Simulation summary

GeMg₃Se₄ (I4̄2m); PBEsol; unit cell volume (16 atoms): 437.2 Å³
Ag8SiS6 (Pna21); r²SCAN+rVV10 (remark: it relaxed far from the starting structure); unit cell volume: 1160 Å³; number of formula units Z: 4; volume per atom: 19.33 Å³
CuAl2B6 (R-3m); r2SCAN; unit cell volume (hexagonal axes): 228.1 Å³; number of atoms in the cell: 27
Cd₃Pb₃S₂Se₄ (P3̄m1); OFR2; unit-cell volume: 293.9 Å³; number of atoms in the cell: 12
InAuTe (P63/mmc); PBEsol; unit cell volume (Z = 2): 157.5 Å³; volume per atom: 26.25 Å³
CrNi₅ (P6̄2m); PBEsol; unit cell volume (Z = 1): 62.49 Å³; volume per atom: 10.42 Å³
O₈SnTi₃ (P2); r2SCAN; unit cell volume (12 atoms): 128.3 Å³
InAlPAs (P3m1); LDA; unit cell volume: 94.22 Å³; number of atoms in the cell: 4